Simulation summary

Ag5 Ga1 Mg1 Zn2 (Cmc2_1) by r2SCAN -> states at the Fermi level per eV per atom of its element (Ag 4d) 0.047, states at the Fermi level per eV per atom of its element (Zn 3d) 0.005, states at the Fermi level per eV per atom of its element (Ga 4s) 0.084, states at the Fermi level per eV per atom of its element (Ga 4p) 0.54
Ca3 Mg1 O1 (Pm-3m) by r2SCAN -> states at the Fermi level per eV per atom of its element (Ca 3d) 0.55, states at the Fermi level per eV per atom of its element (O 2p) 0.018
Hf2IrIn (P4/mmm) by r2SCAN -> states at the Fermi level per eV per atom of its element (Hf 5d) 0.82, states at the Fermi level per eV per atom of its element (Ir 5d) 0.28, states at the Fermi level per eV per atom of its element (In 5s) 0.025, states at the Fermi level per eV per atom of its element (In 5p) 0.18
Ge5 La8 S1 (I-4) by r2SCAN -> states at the Fermi level per eV per atom of its element (La 5d) 0.99, states at the Fermi level per eV per atom of its element (La 4f) 0.085, states at the Fermi level per eV per atom of its element (Ge 4s) 0.008, states at the Fermi level per eV per atom of its element (Ge 4p) 0.13, states at the Fermi level per eV per atom of its element (S 3p) 0.050
In1 Ir2 Mg8 (Cm) by r2SCAN -> states at the Fermi level per eV per atom of its element (Ir 5d) 0.42, states at the Fermi level per eV per atom of its element (In 5s) 0.041, states at the Fermi level per eV per atom of its element (In 5p) 0.71
ScTi4Zn5 (P4/mmm) by r2SCAN -> states at the Fermi level per eV per atom of its element (Sc 3d) 0.51, states at the Fermi level per eV per atom of its element (Ti 3d) 0.64, states at the Fermi level per eV per atom of its element (Zn 3d) 0.008
ScSnTe (P4/nmm) by r2SCAN+rVV10 -> states at the Fermi level per eV per atom of its element (Sc 3d) 0.58, states at the Fermi level per eV per atom of its element (Sn 5s) 0.046, states at the Fermi level per eV per atom of its element (Sn 5p) 0.46, states at the Fermi level per eV per atom of its element (Te 5s) 0.005, states at the Fermi level per eV per atom of its element (Te 5p) 0.27
Al2 La1 Y3 (Pmc2_1) by r2SCAN -> states at the Fermi level per eV per atom of its element (La 5d) 1.29, states at the Fermi level per eV per atom of its element (La 4f) 0.12, states at the Fermi level per eV per atom of its element (Y 4d) 0.84, states at the Fermi level per eV per atom of its element (Al 3p) 0.36
Hf2 Ni9 Sc1 (R-3m) by r2SCAN -> states at the Fermi level per eV per atom of its element (Sc 3d) 0.41, states at the Fermi level per eV per atom of its element (Hf 5d) 0.44, states at the Fermi level per eV per atom of its element (Ni 3d) 0.81
Cu3 Ga4 Mg1 Sr2 (P-4m2) by r2SCAN -> states at the Fermi level per eV per atom of its element (Sr 4d) 0.57, states at the Fermi level per eV per atom of its element (Cu 3d) 0.12, states at the Fermi level per eV per atom of its element (Ga 4s) 0.044, states at the Fermi level per eV per atom of its element (Ga 4p) 0.74
Sn6 Ta6 Zr1 (P6/mmm) by r2SCAN -> states at the Fermi level per eV per atom of its element (Zr 4d) 0.55, states at the Fermi level per eV per atom of its element (Ta 5d) 0.60, states at the Fermi level per eV per atom of its element (Sn 5s) 0.009, states at the Fermi level per eV per atom of its element (Sn 5p) 0.083
Ag9 Sc3 Zn2 (Immm) by r2SCAN -> states at the Fermi level per eV per atom of its element (Sc 3d) 1.43, states at the Fermi level per eV per atom of its element (Ag 4d) 0.053, states at the Fermi level per eV per atom of its element (Zn 3d) 0.007